According to r2SCAN, rhombohedral NaRhF6 [R-3] (remark: without LO-TO splitting) has a maximum zone-center phonon frequency (no LO-TO splitting) of 647 cm^-1.
According to PBEsol, monoclinic Tl2Cu2HfSe4 [C2/m] (remark: without LO-TO splitting) has a maximum zone-center phonon frequency (no LO-TO splitting) of 202 cm^-1.